Crystal; Space group; Case; Functional; Remark; Result
MgSe₂O₅; Pbcn; -; r2SCAN; -; "electronic permittivity 3.47; lowest optical vibration at Γ 58 cm⁻¹; highest vibration at Γ, with the longitudinal shift 911 cm⁻¹"
Sr₄Fe₄O₁₁; Cmmm; 600 K; r2SCAN+U; -; "lattice thermal conductivity within one 100 nm grain (a) 1.9 W/(m K); lattice thermal conductivity within one 100 nm grain (b) 1.8 W/(m K); lattice thermal conductivity within one 100 nm grain (c) 1.9 W/(m K)"
Ba₂PtAu₃Sn₄; P-4m2; -; r2SCAN; -; states at the Fermi level 0.47 per eV per atom
K₃AgMg₂Cl₉; C2/m; -; r2SCAN+rVV10; -; "electron mass (along b) 1.0 m_e; electron mass (at 5° from the normal to the ab plane) 1.7 m_e; electron mass (at 5° from a) 7.4 m_e"
NiGeSe₃; C2/m; -; r2SCAN+rVV10; -; "rms displacement at 298 K (Ni, a) 0.135 Å; rms displacement at 298 K (Ni, b) 0.087 Å; rms displacement at 298 K (Ni, c) 0.118 Å; rms displacement at 298 K (Ge, a) 0.136 Å; rms displacement at 298 K (Ge, b) 0.091 Å; rms displacement at 298 K (Ge, c) 0.124 Å"
CaAuSb; P6₃mc; holes in the valence band; r2SCAN + spin-orbit coupling; The undoped crystal's own electrons and holes change the coefficient by 10 μV/K or more up to 10²⁰ per cm³ at 300 K, up to 10²⁰ at 600 K and up to 10²⁰ at 900 K, and the second set's often at heavier doping and lower temperature too. Those values, of which some even have their sign reversed, hang on the overlap, and on giving electrons and holes the same relaxation time. r2SCAN can close a real gap; "Seebeck coefficient at 600 K (doping 1e+18 per cm³) -12 μV/K; Seebeck coefficient at 600 K (doping 1e+19 per cm³) -7 μV/K; Seebeck coefficient at 600 K (doping 1e+20 per cm³) 23 μV/K"
MoWO₅; Amm2; -; HSE06; -; "density of states within about 0.2 eV of the Fermi level 0.232 states/eV per atom; shear modulus (Hill average) 96.42 GPa; Young's modulus (Hill average) 255.8 GPa; Poisson's ratio (Hill average) 0.327; longitudinal speed of sound in a polycrystal 7.538 km/s; transverse speed of sound in a polycrystal 3.824 km/s"
Os₂As₃Se; C2/m; (110)-oriented surface; r2SCAN+rVV10; -; surface energy 1.29 J/m2